Ga2Se3 (I41md) was studied in PET-MAD-S 1.6 (machine-learned potential), where its conventional cell volume equals 557.9 Å³ and its number of atoms in the cell equals 20.